Simulation summary

V3MgY4O12 (P-1) was studied in r2SCAN+U, where its cell volume V (Z = 1) equals 223.8 Å³.

Within PBEsol+D3, AuNa4HCl2 (P2/m) is found to have a cell volume V (Z = 1) of 168.6 Å³.

GaAuCd (Pnma) was studied in DFT (PBEsol), where its cell volume V (Z = 4) equals 222.8 Å³ and its volume per atom equals 18.56 Å³.

C4H10Se (P1) was studied in r2SCAN+D3(BJ) (remark: doubtful), where its cell volume V equals 280.0 Å³ and its number of atoms in the cell equals 30.

FrKAu2Cl6 (I-4m2) was studied in HSEsol, where its cell volume V (20 atoms) equals 590.4 Å³.

Within PW91, W is found to have a cell volume V of 32.48 Å³ and a number of atoms in the cell of 2.

Within BEEF-vdW, TiNbN (P4/nmm) is found to have a cell volume V of 78.81 Å³, a number of formula units Z of 2 and a volume per atom of 13.13 Å³.

Within B3LYP, monoclinic Li2ZrO3 (C2/c) is found to have a cell volume V (24 atoms) of 251.3 Å³ and a volume per atom of 10.47 Å³.

Cd2MgSrO4 (Pmn2_1) was studied in r2SCAN meta-GGA, where its cell volume V (16 atoms) equals 255.8 Å³.

Within PBE+U, Mn2SrO4 (Pnma) is found to have a cell volume V (28 atoms) of 333.2 Å³.

Within HSEsol, AgNaGeS3 (Cc) is found to have a cell volume V (24 atoms) of 557.8 Å³.

Within HSE06 hybrid DFT, BaBiMn3AlO7 (P31c) is found to have a cell volume V (Z = 2) of 379.9 Å³.

BiYO4 (C2/c) was studied in DFT (PBEsol), where its cell volume V (Z = 4) equals 313.2 Å³.

Zr2HfGeS8 (C222) was studied in MACE-MPA-0 (machine-learned potential), where its cell volume V (24 atoms) equals 584.6 Å³.

Co2Pt2CuAl (P4mm) was studied in EAM (force field) (remark: doubtful: it relaxed to a cell whose proportions differ from the given one's by over 8%), where its cell volume V (Z = 1) equals 79.49 Å³.

NiLaSb (P6_3/mmc) was studied in rMS-RPBEl, where its cell volume V (Z = 2) equals 141.6 Å³ and its volume per atom equals 23.60 Å³.